Calculated properties

When Zn₃Pd₄Sc (R3̄m) is calculated with DFT-r2SCAN (remark: elastically unstable), the mass density is 9.35 g/cm³. When SnPt₂Ba (Pmmn) is calculated with DFT-r2SCAN, the bulk modulus B is 63 GPa. We ran DFT-HSE06 on Ga₄Ba₉ (I4/m) and found that its D(E) averaged from about 0.4 eV below to about 0.4 eV above EF is 0.992 states/eV per atom. We ran DFT-r2SCAN on PbAgLi₂ (F4̄3m) and found that its position of the reflectivity dip is 570 nm and its reflectance at the local minimum of the reflection spectrum is 8 %. When GaMnSi (I4/mmm) (+2% biaxial strain in the (001) plane) is calculated with SevenNet-0 (machine-learned potential) (remark: without LO-TO splitting), the highest Γ-point phonon frequency is 333 cm^-1. We ran DFT-r2SCAN on pseudocubic Si₃P₄ (P4̄3m) (at 300 K) and found that its lattice thermal conductivity is 39 W m-1 K-1, its κ_lat without phonon-isotope scattering is 40 W m-1 K-1, its lattice thermal conductivity at a grain size of 100 nm is 18 W m-1 K-1, its thermal diffusivity due to phonons is 22 mm²/s, its constant-volume heat capacity is 1.80 MJ/(m³ K) and its heat-capacity-weighted anharmonic phonon linewidth as a percentage of frequency is 0.35. We ran r²SCAN+rVV10 on C₁₂H₁₂BIN₂O₃ (P1̄) and found that its effective hole mass along a direction tilted 3° from the c axis is 5.7 mₑ and its hole effective mass mh* at 9° from the (100) normal is 17 mₑ. We ran DFT-r2SCAN on Zn₅Sc₄Sr (P4/mmm) and found that its Vzz(Sr) is -8.60 ×10²¹ V/m², its electric field gradient asymmetry η at the strontium nucleus is 0.00, its magnitude of CQ(Sr) is 63.4 MHz and its highest ν_NQR(Sr) is 10.6 MHz. When FeMnB₂ (Amm2) is calculated with DFT-r2SCAN, the percent expansion of the a axis for 1% volume expansion is 0.28, the relative change in lattice constant b (%) for a volume expansion of 1% is 0.38 and the relative change in cell parameter c (%) for a relative volume change of 1% is 0.34. When Li3Bi2ScS6 (C2/m) is calculated with DFT-r2SCAN, the electron density-of-states effective mass is 0.77 mₑ, the conduction-band effective DOS at room temperature is 1.7e+19 cm⁻³, the energy separation to the next conduction band is 0.50 eV, the mh is 0.41 mₑ, the DOS effective mass m*_DOS (holes) is 0.56 mₑ and the effective valence band density of states (300 K) is 1.1e+19 cm⁻³. When SnAu₇Sr₂ (P4̄m2) is calculated with DFT-r2SCAN, the g(EF) is 0.28 per eV per atom. We ran HSE06+D3(BJ) on C₈H₁₀P₂ (P2₁/c) (at 2 GPa) and found that its calculated Eg (direct) is 4.185 eV. We ran r²SCAN+rVV10 with HSE06 band edges on a LaLuO₃(100)/BaSrTi₂O₆(100) [perovskite (110)] stack and found that its ΔEv (LaLuO₃ relative to BaSrTi₂O₆) is -0.32 eV and its ΔEc (LaLuO₃ relative to BaSrTi₂O₆) is 2.93 eV. We ran DFT-r2SCAN on RhZnTeO₆ (P3̄1c) and found that its local magnetic moment on Rh is 0.45 μ_B and its local magnetic moment on O is 0.07 μ_B. When Ir2GeSi (Pmn21) is calculated with DFT-r2SCAN, the Ir 5d partial density of states at the Fermi level per eV per Ir atom is 0.59, the Ge 4s partial density of states at the Fermi level per eV per Ge atom is 0.052, the Ge 4p partial density of states at the Fermi level per eV per Ge atom is 0.30 and the Si 3p partial density of states at the Fermi level per eV per Si atom is 0.27. We ran DFT-r2SCAN on La₂O₂Se (P3̄m1) (at 600 K) and found that its wavenumber below which modes carry 50% of the heat in a polycrystal with 100 nm grains is 78 cm^-1 and its wavenumber below which modes carry 90% of the heat in a polycrystal with 100 nm grains is 130 cm^-1.